Simulation summary

crystal & symmetry & functional & result \\
\hline
Cs2BaI4 & I-42d & r²SCAN & unit-cell volume 1364 Å³; number of formula units Z 4 \\
ZrTiGe2 & P2/m & GGA-PBEsol & unit-cell volume 68.33 Å³; number of formula units Z 1 \\
vacancy-ordered double perovskite Cs2TeBr6 & - & r2SCAN+D3 & unit-cell volume 1305 Å³; number of formula units Z 4 \\
Sr2YScCu4Zn4 & C2/m & r²SCAN & unit-cell volume (Z = 2) 493.4 Å³ \\